{"compound": "MnIn3Sr2O8", "space_group": "P2_1", "method": "PBE+U", "remark": "another spin order may be lower", "total spin moment per formula unit [μB]": 4.00}